Calculated properties

* GaTa<sub>3</sub>O<sub>9</sub> (C2/c): derived from a search for surface states (r2SCAN) fraction of the bulk semilocal band gap retained at the surface 89 %